Ag2CuSiSe4 (I-42m, #121) by vdW-DF-cx → unit cell volume (16 atoms) 367.9 Å³
Li2InGaSe4 (I-42m, #121) by DFT (r2SCAN) → unit-cell volume 392.5 Å³, number of formula units Z 2